According to DFT (PBEsol), LaPtP (P-6m2, #187) has a lowest optical phonon frequency at Γ (imaginary shown as negative) of 39.93 cm-1.
At the hybrid DFT (HSE06) level, L12 Ni3Ge ((111) plane strained biaxially by -4.5%) shows a lowest optical phonon frequency at Γ (imaginary shown as negative) of 142.4 cm-1.
At the DFT (PBEsol) level, RbTcF6 (Fm-3m, #225) ((110) plane strained biaxially by +1%) shows a lowest optical phonon frequency at Γ (imaginary shown as negative) of 10.72 cm-1.
At the DFT (r2SCAN) level, Hf2Mn3Fe (R-3m) (+2% uniaxial strain along [0001], other dimensions held) (remark: doubtful) shows a lowest optical phonon frequency at Γ (imaginary shown as negative) of 146.8 cm-1.